First-principles data

Q: What does DFT-r2SCAN give for CuAgP$_4$ in P-1?
A: The cell volume V (12 atoms) is 208.7 Å³.

Q: What does DFT-r2SCAN give for YZnAl in Pnma?
A: The cell volume V (Z = 4) is 244.9 Å³.

Q: What does HSE12 give for AuAg$_4$ in Immm?
A: The cell volume V is 176.5 Å³ and the number of formula units Z is 2.

Q: What does DFT-r2SCAN give for BeO in I4/m?
A: The cell volume V is 127.8 Å³ and the number of formula units Z is 8.

Q: What does DFT-r2SCAN give for Ti$_3$In in I4/mmm?
A: The cell volume V is 146.0 Å³ and the number of formula units Z is 2.

Task: estimate the r2SCAN+D3(BJ) result for TaNb5C3Se6 in Cm.
Answer: cell volume V 519.1 Å³, number of formula units Z 2 and volume per atom 17.30 Å³

Q: What does PET-OMat-S (machine-learned potential) give for Sc2YN3 in I4/mmm?
A: The cell volume V (Z = 2) is 152.3 Å³.

Task: estimate the DFT-r2SCAN result for Ir$_4$NbV$_3$ in I4/mmm.
Answer: cell volume V 227.8 Å³ and number of atoms in the cell 16

Task: estimate the rVV10 result for GaCl3 in P-1.
Answer: cell volume V (8 atoms) 227.3 Å³

Task: estimate the r2SCAN-L result for Cu$_2$GeS$_2$Te in Imm2.
Answer: cell volume V (12 atoms) 252.8 Å³ and volume per atom 21.07 Å³

Task: estimate the DFT-HSE06 result for D03 Fe$_3$Si.
Answer: cell volume V 189.0 Å³ and number of atoms in the cell 16

Q: What does PET-MAD-S 1.6 (machine-learned potential) give for Cu$_4$CdZnSn$_2$S$_8$ in P-42m?
A: The cell volume V (16 atoms) is 329.0 Å³.

Task: estimate the DFT-PBEsol result for Zn$_2$NiO$_3$ in P-3m1.
Answer: cell volume V 56.80 Å³ and number of formula units Z 1

Task: estimate the HISS result for PdAuCu2 in R3m.
Answer: cell volume V (hexagonal axes, Z = 3) 172.3 Å³ and volume per atom 14.36 Å³

Q: What does DFT (LDA) give for 2H-TaS$_2$?
A: The cell volume V is 106.7 Å³ and the number of atoms in the cell is 6.

Task: estimate the DFT-r2SCAN result for Ca$_3$MgCdO$_5$ in Cm.
Answer: cell volume V 255.2 Å³, number of formula units Z 2 and volume per atom 12.76 Å³

Q: What does r2SCAN+U give for LiMn$_2$O$_4$ in Imma?
A: The cell volume V is 282.0 Å³, the number of atoms in the cell is 28 and the volume per atom is 10.07 Å³.

Q: What does CHGNet 0.3.0 (machine-learned potential) give for Ti3Pt in Pm-3n?
A: The cell volume V (Z = 2) is 128.2 Å³ and the volume per atom is 16.02 Å³.

Task: estimate the DFT-PBEsol result for MgAs$_2$O$_6$ in C2/m.
Answer: cell volume V 224.3 Å³, number of atoms in the cell 18 and volume per atom 12.46 Å³

Q: What does DFT-r2SCAN give for AlGeP in Cm?
A: The cell volume V is 256.5 Å³ and the number of formula units Z is 4.

Task: estimate the DFT-PBEsol result for WInO4 in Cmmm.
Answer: cell volume V 144.3 Å³ and number of atoms in the cell 12

Q: What does LAK give for Cu?
A: The cell volume V is 48.63 Å³ and the number of atoms in the cell is 4.

Task: estimate the DFT-PBE result for LiScPt in F-43m.
Answer: cell volume V 240.0 Å³ and number of atoms in the cell 12

Q: What does DFT-PBE give for alpha-CsCl?
A: The cell volume V is 74.08 Å³, the number of atoms in the cell is 2 and the volume per atom is 37.04 Å³.

Task: estimate the rigid-ion Morse (force field) result for alpha-cristobalite SiO$_2$ in P4$_1$2$_1$2.
Answer: cell volume V (Z = 4) 159.4 Å³

Q: What does WC give for InGaNAs in R3m?
A: The cell volume V (hexagonal axes, 12 atoms) is 231.6 Å³.

Q: What does r2SCAN+rVV10 give for cinnabar (HgS) in P3$_2$21?
A: The cell volume V is 142.9 Å³ and the number of atoms in the cell is 6.

Task: estimate the DFT-PBEsol result for HfNbPd in P4/nmm.
Answer: cell volume V 105.8 Å³, number of formula units Z 2 and volume per atom 17.63 Å³

Q: What does r2SCAN+U give for SrZnNiO3 in C2/m?
A: The cell volume V is 290.6 Å³ and the number of formula units Z is 4.

Q: What does MACE-MPA-0 (machine-learned potential) give for Rb2OsBr6 in Fm-3m?
A: The cell volume V is 1256 Å³, the number of atoms in the cell is 36 and the volume per atom is 34.90 Å³.

Task: estimate the r2SCAN+rVV10 result for Ga2S2Te in R3m.
Answer: cell volume V (hexagonal axes) 321.3 Å³ and number of formula units Z 3

Task: estimate the DFT-PBEsol result for ScCuSnS$_3$ in Cmc2$_1$.
Answer: cell volume V (Z = 4) 460.1 Å³ and volume per atom 19.17 Å³